Computed values

According to r2SCAN+rVV10, Y2Mn2Te5 in Cm has a unit cell volume of 3546 Å³ and a number of atoms in the cell of 108.

According to r2SCAN meta-GGA, PtThSe in P4/nmm, #129 has a volume of the unit cell of 140.8 Å³ and a number of formula units Z of 2.

At the r2SCAN meta-GGA level, Ta6NbRu2 in C2/m, #12 shows a cell volume V of 304.2 Å³, a number of formula units Z of 2 and a volume per atom of 16.90 Å³.

At the r2SCAN meta-GGA level, Sr2ZnIrO6 in I4/m, #87 shows a cell volume (20 atoms) of 247.0 Å³.

At the PET-MAD-S 1.6+D3(BJ) (machine-learned potential) level, ordered GaSe0.25S0.75 in P3m1, #156 shows a conventional cell volume of 176.9 Å³ and a number of atoms in the cell of 8.

At the PET-OMAD-S (machine-learned potential) level, Hg4SrBi2 in R-3m shows a unit-cell volume (hexagonal axes, Z = 3) of 602.2 Å³.

At the PET-OMat-S (machine-learned potential) level, Mo6Mn4CoPd in I4/mmm, #139 shows a cell volume V of 328.7 Å³ and a number of atoms in the cell of 24.

According to r2SCAN+rVV10, C3H4BrCdN3S in P21/c, #14 has a volume of the conventional unit cell of 704.6 Å³, a number of formula units Z of 4 and a volume per atom of 13.55 Å³.

At the SevenNet-0 (machine-learned potential) level, YScInN3 in I4mm, #107 shows a conventional cell volume (Z = 2) of 159.0 Å³.

According to SevenNet-0 (machine-learned potential), ordered Mg0.5Cd0.5O in P4/mmm, #123 has a cell volume (4 atoms) of 48.06 Å³.

According to DFT-LDA, SnPtTe2S2 in P-1, #2 has a unit cell volume (Z = 2) of 279.5 Å³.

According to SevenNet-0 (machine-learned potential), K2ZnO2 in I4/mmm, #139 has a cell volume V (10 atoms) of 212.6 Å³.

According to r2SCAN+U+rVV10, Cs3WCl8 in Cmc21, #36 has a unit cell volume (48 atoms) of 1547 Å³ and a volume per atom of 32.22 Å³.

According to r2SCAN meta-GGA, AuCu2Sn3 in P-3m1 has a volume of the unit cell (Z = 2) of 239.7 Å³.

At the PBE0 level, Mn2Al3Si3O11(OH)3 in P21/m shows a unit cell volume (50 atoms) of 455.5 Å³ and a volume per atom of 9.110 Å³.

At the r2SCAN meta-GGA level, Ba2CuSi2O7 in P-421m shows a unit cell volume of 366.5 Å³ and a number of formula units Z of 2.

At the N12 level, Nb4V3WAl4 in P2/m, #10 shows a cell volume V (12 atoms) of 185.7 Å³.

At the DFT (PBEsol) level, BeCd3Se2Te2 in Pmm2, #25 shows a volume of the conventional unit cell (8 atoms) of 222.6 Å³.

At the DFT (PBEsol) level, MoW3Sb6 in Cm, #8 shows a volume of the conventional unit cell of 416.5 Å³ and a number of formula units Z of 2.

According to SCAN, Co2ZrSi2 in Fmmm, #69 has a unit-cell volume (Z = 4) of 262.5 Å³.

At the r2SCAN+rVV10 level, C14H10Li2O6 in P21/c, #14 shows a unit cell volume of 592.6 Å³ and a number of atoms in the cell of 64.

According to r2SCAN meta-GGA, PtBe in P213, #198 has a unit cell volume (Z = 4) of 94.56 Å³ and a volume per atom of 11.82 Å³.

At the MACE-MPA-0 (machine-learned potential) level, Y2O2Te in I4/mmm, #139 shows a unit cell volume of 192.7 Å³ and a number of formula units Z of 2.

At the r2SCAN meta-GGA level, spinel AlV2O4 in Fd-3m, #227 shows a cell volume V (Z = 8) of 560.6 Å³.